Calculated properties

r2SCAN run on Ti₂NbAu₂B₄ (P3̄m1, No. 164), (0001) face (remark: on (0001), O next to Au, H to Au and Ti) finished: DFT-r2SCAN energy of side-by-side H₂O dissociation products = 0.80 eV